La₂CoAgGa (No. 11) | r2SCAN | mean-field ordering temperature 916 K | paramagnetic Curie–Weiss temperature 916 K | magnon bandwidth W 1060 meV
AgBiMnCl₆ (No. 163) | r2SCAN+U+rVV10 | mean-field ordering temperature 3.1 K | paramagnetic Curie–Weiss temperature -6.0 K
Sr₂ZrIrO₆ (No. 87) | r2SCAN | mean-field ordering temperature 334 K | paramagnetic Curie–Weiss temperature 334 K | magnon bandwidth W 263 meV